ZnMg2Ba3B3O9F3 [R3, rhombohedral] by PBE+D3 → unit cell volume (hexagonal axes) 885.6 Å³, number of formula units Z 3
Y2Si3O9 [P6_3/mcm, hexagonal] by r2SCAN+rVV10 → unit cell volume (Z = 2) 370.4 Å³, volume per atom 13.23 Å³
KCsSeF6 [P312, trigonal] by PBEsol+D3(BJ) → unit cell volume (9 atoms) 191.9 Å³, volume per atom 21.32 Å³
Al5Mn8Nb3 [I4/mmm, tetragonal] by DFT-r2SCAN → cell volume V 475.2 Å³, number of atoms in the cell 32
CdSr2S3 [Immm, orthorhombic] by DFT-HSE06 → unit cell volume 301.1 Å³, number of formula units Z 2
KSbN2 [Fd-3m, cubic] by DFT-r2SCAN (remark: doubtful: two programs disagree under PBEsol) → cell volume 689.7 Å³, number of formula units Z 8
ZrFe2Si2 [I4/mmm, tetragonal] by r2SCAN+rVV10 → unit cell volume (10 atoms) 135.1 Å³
Zn12Sc [I4/mmm, tetragonal] by DFT-r2SCAN → unit-cell volume (Z = 2) 382.2 Å³
AlHf4N3 [P6_3/mmc, hexagonal] by DFT (LDA) → cell volume V (16 atoms) 209.1 Å³
Sb3N5 [Cmcm, orthorhombic] by DFT-PBEsol → cell volume V (32 atoms) 439.9 Å³
Si5GeN8 [Pm, monoclinic] by DFT-PBE → unit cell volume 153.5 Å³, number of atoms in the cell 14
Pd2Ta [Immm, orthorhombic] by DFT-HSE06 → unit cell volume 93.09 Å³, number of atoms in the cell 6
KRbH2F4 [I422] by PET-MAD-S 1.6 (machine-learned potential) → volume of the conventional unit cell 230.3 Å³, number of formula units Z 2
In2AsP [P3m1] by PBE+D3 → unit cell volume 111.3 Å³, number of formula units Z 1, volume per atom 27.83 Å³
LaSe2 (lanthanum diselenide) [Immm, orthorhombic] by r2SCAN0+SOC → volume of the conventional unit cell 356.1 Å³, number of atoms in the cell 12
Pd9Fe7 [I4/mmm, tetragonal] by DFT-HSE06 (remark: not the ground state) → conventional cell volume 469.9 Å³, number of formula units Z 2